* CrCmO3 (Pnma): r²SCAN+U volume 11.5 Å³ per atom
* ordered Sr0.5Ca1.5Ag3Ga (R3m): PBEsol volume 21.2 Å³ per atom
* Pd1 Rh3 Ti4 (Pmma): r2SCAN volume 14.9 Å³ per atom
* RuPtP (F-43m): PET-OMAD-S (machine-learned potential) volume 14.2 Å³ per atom